{"compound": "S2Se2TaW", "space_group": "R3m", "method": "r2SCAN+D3(BJ)", "density of states within about 0.2 eV of the Fermi level [states/eV per atom]": 0.411}
{"compound": "Nb36PtSi23", "space_group": "Pmm2", "method": "DFT-r2SCAN", "formation energy [eV/atom]": -0.70}